Simulation summary

When sphalerite ZnTe is calculated with PBE+U, the volume of the conventional unit cell is 237.9 Å³, the number of atoms in the cell is 8 and the volume per atom is 29.74 Å³.
We ran r²SCAN on In2Al2P3As in R3m and found that its volume of the conventional unit cell (hexagonal axes, 24 atoms) is 567.1 Å³ and its volume per atom is 23.63 Å³.
When BaNi2SbAs in I4mm is calculated with r²SCAN, the volume of the conventional unit cell is 219.1 Å³ and the number of atoms in the cell is 10.
We ran r²SCAN on V3Bi2 in R-3m and found that its volume of the conventional unit cell (hexagonal axes) is 574.0 Å³ and its number of atoms in the cell is 30.
When ZrVAt6 in P-31m is calculated with r2SCAN+rVV10, the volume of the conventional unit cell is 320.6 Å³, the number of atoms in the cell is 8 and the volume per atom is 40.08 Å³.
When VCo3Si4 in R3 is calculated with PBEsol, the volume of the conventional unit cell (hexagonal axes) is 270.2 Å³ and the number of atoms in the cell is 24.
When gamma-CuBr in F-43m is calculated with PBE, the volume of the conventional unit cell is 187.7 Å³ and the number of formula units Z is 4.
We ran r²SCAN on SrZr2Pt2 in I4/mmm and found that its volume of the conventional unit cell is 238.1 Å³, its number of atoms in the cell is 10 and its volume per atom is 23.80 Å³.
We ran PW91 on TiSi3O8 in C222 and found that its volume of the conventional unit cell is 230.4 Å³, its number of atoms in the cell is 24 and its volume per atom is 9.600 Å³.
We ran Stillinger-Weber (force field) on Cd3HgS3Se in Cm and found that its volume of the conventional unit cell is 409.7 Å³ and its number of formula units Z is 2.
We ran PBEsol on Ni2SnPbO6 in R3 and found that its volume of the conventional unit cell (hexagonal axes) is 341.3 Å³ and its number of formula units Z is 3.
When Zr2AlP in Pmn21 is calculated with PET-MAD-S 1.6 (machine-learned potential), the volume of the conventional unit cell is 143.6 Å³ and the number of atoms in the cell is 8.